Computed values

Formula & Symmetry & Theory & Result \\
\hline
Sb3 Se2 & C2/m & HSE & computed E$_g$^dir 0.54 eV \\
Al1 Bi1 O4 & I4$_1$md & HSE & computed E$_g$^dir 1.32 eV \\
Br4 In1 Tl3 & I4/mmm & HSE & computed E$_g$^dir 1.98 eV; computed E$_g$^SOC 1.76 eV; computed E$_g$^dir (with SOC) 1.76 eV \\
Na2 Pt1 Te2 & Immm & HSE06+D3 & computed E$_g$^dir 1.90 eV; theoretical density 5.81 g cm⁻³; signed distance to the hull of all other phases (positive above) 172 meV per atom \\